{"formula": "cubic SiGe(110) on top of tetragonal AgAuF₄(110)", "xc": "r²SCAN+rVV10", "work of separation [J/m²]": 2.50, "shortest distance across [Å]": 1.62, "interface dipole [eV]": -0.86}
{"formula": "trigonal Sb₂Te(0001) on top of orthorhombic CaMnO₃(010)", "xc": "r²SCAN+rVV10", "remark": "this method failed a lab check: work of separation", "work of separation [J/m²]": 0.758}
{"formula": "rock-salt MgO(100) on top of chalcopyrite CuAlTe₂(001)", "xc": "r²SCAN+rVV10", "work of separation [J/m²]": 0.208, "shortest distance across [Å]": 3.10, "interface dipole [eV]": -0.230}
{"formula": "AuCu3-type TmIn₃(100) on top of tetragonal V₈N(100)", "xc": "r²SCAN+rVV10", "work of separation [J/m²]": 3.14, "shortest distance across [Å]": 2.63, "contact potential [eV]": -0.62}
{"formula": "orthorhombic SrCO₃(100) on top of orthorhombic Ge₂ON₂(100), lattice match 3", "xc": "r²SCAN+rVV10", "work of separation [J/m²]": 1.57, "shortest distance across [Å]": 1.81, "interface dipole [eV]": -2.73}
{"formula": "rhombohedral Ba₃Nb₂O₈(011̄5) on top of trigonal SrMg₂Bi₂(101̄1)", "xc": "r²SCAN+rVV10", "work of separation [J/m²]": 0.768, "shortest distance across [Å]": 1.95, "interface dipole [eV]": -0.589}
{"formula": "cubic ZrRh₃(100) on top of γ-Bi₂MoO₆(110)", "xc": "r²SCAN+rVV10", "remark": "this method failed a lab check: work of separation", "work of separation [J/m²]": 1.96}
{"formula": "F-43m YNiSb(100) on I-42m Cu2CdSiTe4(001)", "xc": "r²SCAN+rVV10", "work of separation [J/m²]": 1.66, "shortest distance across [Å]": 2.55, "interface dipole [eV]": -0.388}
{"formula": "cubic SrCl₂(111) on top of cubic InP(110), lattice match 3", "xc": "r²SCAN+rVV10", "work of separation [J/m²]": 0.347, "shortest distance across [Å]": 2.70, "interface dipole [eV]": -0.441}
{"formula": "hexagonal Sm(0001) on top of cubic CdTe(110)", "xc": "r²SCAN+rVV10", "remark": "this method failed a lab check: work of separation", "work of separation [J/m²]": 1.73}
{"formula": "γ-Sr₂GeSe₄(100) on top of cubic MnS(100)", "xc": "r²SCAN+rVV10", "work of separation [J/m²]": 0.437, "shortest distance across [Å]": 2.81, "interface dipole [eV]": -0.786}
{"formula": "fcc Au(100) on top of trigonal La₂O₂S(0001)", "xc": "r²SCAN+rVV10", "remark": "this method failed a lab check: work of separation", "work of separation [J/m²]": 0.910}
{"formula": "P63/mmc Ru(0001) on I-42d CuGaS2(103)", "xc": "r²SCAN+rVV10", "remark": "this method failed a lab check: work of separation", "work of separation [J/m²]": 2.56}
{"formula": "cubic Si(100) on top of X₁-La₂SiO₅(101̄)", "xc": "r²SCAN+rVV10", "work of separation [J/m²]": 1.09, "shortest distance across [Å]": 1.72, "interface dipole [eV]": 1.71}
{"formula": "trigonal BeF₂(101̄0) on top of trirutile ZnSb₂O₆(101)", "xc": "r²SCAN+rVV10", "work of separation [J/m²]": 1.69, "shortest distance across [Å]": 1.56, "interface dipole [eV]": 0.527}
{"formula": "rhombohedral LaAlO₃(0001) on top of rhombohedral CsICl₂(011̄2)", "xc": "r²SCAN+rVV10", "work of separation [J/m²]": 0.393, "shortest distance across [Å]": 2.72, "interface dipole [eV]": 0.00467}
{"formula": "cubic KCl(100) on top of rock-salt LiF(100)", "xc": "r²SCAN+rVV10", "work of separation [J/m²]": 0.236, "shortest distance across [Å]": 2.57, "interface dipole [eV]": -0.247}
{"formula": "fcc Au(100) on top of tetragonal PbF₄(001)", "xc": "r²SCAN+rVV10", "remark": "this method failed a lab check: work of separation", "work of separation [J/m²]": 1.06}
{"formula": "Fm-3m RbCl(100) on Ia-3 Lu2O3(100)", "xc": "r²SCAN+rVV10", "work of separation [J/m²]": 1.01, "shortest distance across [Å]": 2.59, "interface dipole [eV]": -0.137}
{"formula": "Fm-3m Na2O(111) on P-6m2 InSe(0001)", "xc": "r²SCAN+rVV10", "work of separation [J/m²]": 0.332, "shortest distance across [Å]": 3.30, "interface dipole [eV]": -1.14}
{"formula": "Pmc21 AlGaN2(110) [wurtzite (10-10)] on C2/m GaTe(20-1)", "xc": "r²SCAN+rVV10", "work of separation [J/m²]": 0.36, "shortest distance across [Å]": 2.83, "interface dipole [eV]": 0.50}
{"formula": "cubic TiN(100) on top of tetragonal MoSi₂(001)", "xc": "r²SCAN+rVV10", "work of separation [J/m²]": 1.52, "shortest distance across [Å]": 1.85, "contact potential [eV]": -1.78}
{"formula": "P63/mmc Al5C3N(0001) on P63/mmc MoSe2(0001)", "xc": "r²SCAN+rVV10", "work of separation [J/m²]": 0.582, "shortest distance across [Å]": 2.82, "interface dipole [eV]": -0.150}
{"formula": "cubic LaS(100) on top of cubic ZrIr₃(100)", "xc": "r²SCAN+rVV10", "work of separation [J/m²]": 3.55, "shortest distance across [Å]": 3.02, "contact potential [eV]": -2.95}